Calculated properties

Crystal, Space group, Method, Remark, Result
NbOF2, P4/mmm, r2SCAN+SOC, -, calculated band gap 0.0 eV
Fe2Mo2O7(SeO3)2·H2O, C2/c, r2SCAN+U, -, elastic constant (C11) 113 GPa; elastic constant (C12) 27.8 GPa; elastic constant (C13) 29.2 GPa; elastic constant (C22) 142 GPa; elastic constant (C23) 31.6 GPa; elastic constant (C33) 56.6 GPa
ZrNiGa2, Cmcm, DFT (r2SCAN), -, field gradient Vzz (Zr) -2.56 ×10²¹ V/m²; field gradient's asymmetry (Zr) 0.14; quadrupole coupling size (Zr) 10.9 MHz; highest NQR line (Zr) 3.26 MHz; field gradient Vzz (Ni) 3.46 ×10²¹ V/m²; field gradient's asymmetry (Ni) 0.53
La4Pd3Cu, Pmm2, DFT (r2SCAN), -, plasma frequency 4.15 eV; rms Fermi velocity 4.49 ×10⁵ m/s; resistivity times mean free path 13.3 ×10⁻¹⁶ Ω m²; lowest plasma frequency 3.48 eV; highest plasma frequency 4.85 eV; resistivity times mean free path along best axis 9.62 ×10⁻¹⁶ Ω m²
La6RuRh2Pt, R3, DFT (r2SCAN), "metallic, and in good metals electrons carry most of the heat", bulk over shear modulus 2.91; longitudinal sound speed 3.11 km/s; transverse sound speed 1.51 km/s; mean sound speed 1.69 km/s; Debye temperature 163 K; minimum lattice thermal conductivity 0.35 W/(m K)
GaAl3O6, R3, DFT (r2SCAN), -, density 4.67 g/cm³; energy above competing phases 10 meV/atom; cohesive energy 6.06 eV/atom
MnNb4S8, P63/mmc, DFT (r2SCAN), -, interband ε2 (3 eV) 10; interband ε2 (5 eV) 11
Nb2Ni9Ga, P4/mmm, DFT (r2SCAN), -, interband ε2 (3 eV) 22; interband ε2 (5 eV) 7.6